DFT results

Within HSE06+D3, Pb₃BaO₄ [Pm, No. 6] (remark: doubtful: the cell and its end members may not have kept one structure) is found to have an energy of mixing from PbO and BaO in the Pbcm structure of -34.95 meV/atom. Sc₃GeN [P4/mbm, No. 127] was studied in r²SCAN, where its site moments (Ge) equals -0.04 μB. columbium carbide (NbC) [P6̄m2, No. 187] was studied in r²SCAN, where its lattice constant a equals 3.058 Å, its lattice constant c equals 2.864 Å, its density equals 7.510 g/cm³, its mean distance to the nearest neighbour equals 2.273 Å and its mean distance from Nb to its 6 nearest neighbours equals 2.273 Å. Experiment gives NbC (face-centred cubic, Fm-3m) a density of 7.82 g/cm³. Se on As's site in GeSi2As3 [C2/m] (site 4i at 0.04 0 0.33) was studied in r2SCAN+rVV10 with HSE06 band edges, where its emission width at 300 K (hole capture at charge 0) equals 0.33 eV. An As substitutional on Si (As_Si) in SnZn₂SiP₄ [I4̄, No. 82] was studied in HSE, where its transition level above valence band (+1/0) equals 1.44 eV, its transition level below conduction band (+1/0) equals 0.50 eV, its transition level above valence band (0/-1) equals 1.80 eV and its transition level below conduction band (0/-1) equals 0.15 eV. GaCuNi [Cm, No. 8] was studied in r²SCAN, where its elastic constant (C11) equals 257 GPa, its elastic constant (C12) equals 152 GPa, its elastic constant (C13) equals 100 GPa, its elastic constant (C22) equals 267 GPa, its elastic constant (C23) equals 98.2 GPa and its elastic constant (C33) equals 293 GPa. SnMg₃Tl₄F₁₂ [Im3̄m, No. 229] was studied in r²SCAN, where its distance to the next valence band equals 1.30 eV. Within r2SCAN+rVV10 with HSE06 band edges, Fddd Sc2Te3(001) on Ibam SiSe2(010) is found to have a valence offset (film less substrate) of 2.11 eV and a conduction offset (film less substrate) of -0.219 eV. Au₇Cu₅Ba [Imm2, No. 44] was studied in r²SCAN, where its field gradient Vzz (Ba) equals -1.40 ×10²¹ V/m², its field gradient's asymmetry (Ba) equals 0.98, its quadrupole coupling size (Ba) equals 8.00 MHz and its highest NQR line (Ba) equals 4.59 MHz. Ga₃ZnPt₄La₂ [P4̄m2, No. 115] was studied in r²SCAN, where its calculated band gap with spin-orbit coupling equals 0.00 eV. AlNiMg₂ [P6₃/mmc, No. 194] was studied in GGA-PBEsol, where its volume equals 16 Å³ per atom. Within r²SCAN, Ca3SnO4 [C2/m] is found to have a net magnetic moment of 0.0 μB per atom. Within r²SCAN, Np₂NiBaS₄ [Cmcm, No. 63] is found to have a states at the Fermi level per eV per atom of its element (Ba 5d) of 0.025, a states at the Fermi level per eV per atom of its element (Ni 3d) of 0.24, a states at the Fermi level per eV per atom of its element (Np 6d) of 0.078, a states at the Fermi level per eV per atom of its element (Np 5f) of 0.16 and a states at the Fermi level per eV per atom of its element (S 3p) of 0.034. PtCrZr₂ [P4/mmm, No. 123] was studied in r²SCAN, where its net magnetic moment equals 0.2 μB per atom. Within r²SCAN, SnGaAu₂Ba [I4̄m2, No. 119] is found to have an electrons per atom (filled shells, Ba 5p) of 6.0, a band centre from the Fermi level (filled shells, Ba 5p) of -13.61 eV, an electrons per atom (filled shells, Au 5d) of 9.6, a band centre from the Fermi level (filled shells, Au 5d) of -4.82 eV, an electrons per atom (filled shells, Ga 4s) of 1.5 and a band centre from the Fermi level (filled shells, Ga 4s) of -5.76 eV. Within GGA-PBEsol, CdAg₂GeTe₂Se₂ [C2, No. 5] (+1.5% biaxial strain in the (100) plane) is found to have a volume of 28 Å³ per atom. CaBaTe₂ [R3m, No. 160] was studied in r2SCAN+rVV10, where its energy above hull equals 80 meV/atom, its cohesive energy equals 4.30 eV/atom, its density equals 4.82 g/cm³ and its formation energy with spin-orbit coupling equals -1.933 eV/atom. Al₂BP₃ [P3m1, No. 156] (+3% uniaxial strain along [0001]) was studied in r²SCAN, where its lowest optical phonon at the zone centre (negative if imaginary) equals 106.0 cm⁻¹, its mean lattice thermal conductivity at 300 K equals 32.63 W/(m K), its lattice thermal conductivity across the c axis at 300 K equals 31.10 W/(m K), its lattice thermal conductivity along the c axis at 300 K equals 35.69 W/(m K) and its mean lattice thermal conductivity at 300 K with a single isotope of each element equals 32.77 W/(m K). Al₁₂Ca [I4/mmm, No. 139] was studied in r²SCAN, where its width of hyperbolic range equals 0.00 eV and its mean interband ε2 from 800 to 2500 nm equals 96. ThCu₂Ba₂S₅ [C2/m, No. 12] was studied in r2SCAN+rVV10, where its net magnetic moment equals 0.0 μB per atom. Within SevenNet-l3i5 (machine-learned potential), LaYSi2O7 [C2/m] (C2 order with 67% unlike pairs) is found to have a transverse speed of sound in a polycrystal of 3.014 km/s and an elastic Debye temperature of 417.7 K. Within r²SCAN, Nb₃₇Hf₁₂Ge₂₃ [Pm, No. 6] is found to have a shear modulus of 89 GPa and a Young's modulus of 228 GPa. CsPuTeO6 [Imma] was studied in r²SCAN, where its hole mass (along c) equals 3.2 m_e, its hole mass (along b) equals 5.8 m_e and its hole mass (along a) equals 7.1 m_e. Within r²SCAN, Th₃PoO₈ [Cm, No. 8] is found to have a density of 9.90 g/cm³, an energy above competing phases of 23 meV/atom and a cohesive energy of 6.96 eV/atom.